{"compound": "Mg2BrI3", "space_group": "Pm", "system": "-3% uniaxial strain along [010]", "method": "DFT-LDA", "calculated energy band gap [eV]": 3.17}
{"compound": "Zn5S2SeTe2", "space_group": "R3m", "system": "+1% uniaxial strain along [1-100]", "method": "GW (G₀W₀@PBEsol)", "calculated energy band gap [eV]": 1.17}
{"compound": "tetragonal Hf2PdCu3Al2", "space_group": "P-4m2, no. 115", "method": "r2SCAN meta-GGA", "calculated energy band gap [eV]": 0.00}
{"compound": "ordered spinel LiAl5O8", "method": "HSE06 hybrid DFT", "calculated energy band gap [eV]": 7.48}
{"compound": "TiSi3C4", "space_group": "Pmm2", "system": "-0.5% biaxial strain in the (001) plane", "method": "DD-r²SCANH", "calculated energy band gap [eV]": 2.22}
{"compound": "monoclinic Pt3ZnSi5", "space_group": "C2/c, no. 15", "method": "HSE06 hybrid DFT", "calculated energy band gap [eV]": 0.00}
{"compound": "orthorhombic TiO", "space_group": "Pmm2, no. 25", "method": "HSE06 hybrid DFT", "calculated energy band gap [eV]": 0.00}
{"compound": "orthorhombic TaIr (001)", "space_group": "Pmma, no. 51", "system": "d_slab = 9.6 Å", "method": "HSE06 hybrid DFT", "calculated energy band gap [eV]": 0.00}
{"compound": "triclinic PbVF6", "space_group": "P-1, no. 2", "method": "HSE06 hybrid DFT", "calculated energy band gap [eV]": 2.96}
{"compound": "orthorhombic Sc3Sb2Se", "space_group": "Immm, no. 71", "method": "r2SCAN meta-GGA", "calculated energy band gap [eV]": 0.00}
{"compound": "orthorhombic UMo2", "space_group": "Cmcm, no. 63", "method": "HSE06 hybrid DFT", "calculated energy band gap [eV]": 0.00}
{"compound": "hexagonal Pr3UO6Cl3", "space_group": "P63/m, no. 176", "method": "HSE06 hybrid DFT", "remark": "4f levels left out", "calculated energy band gap [eV]": 3.02}